[r²SCAN] Th2CoC [Cmcm]: mass density = 11.24 g/cc, E_compound − E_competing phases = 9 meV per atom, cohesive energy Ec = 6.35 eV/atom, density of states at the Fermi level = 0.58 per eV per atom
[r2SCAN+rVV10] SiO(SO3) [P3m1]: mass density = 2.50 g/cc, E_compound − E_competing phases = 321 meV per atom, cohesive energy Ec = 4.96 eV/atom
[r²SCAN] CsCl-type PdSc: mass density = 7.03 g/cc, E_compound − E_competing phases = -66 meV per atom, cohesive energy Ec = 4.97 eV/atom, density of states at the Fermi level = 0.60 per eV per atom
[r²SCAN] Rh4Ca3Ge13 [Pm-3n, cubic]: mass density = 6.68 g/cc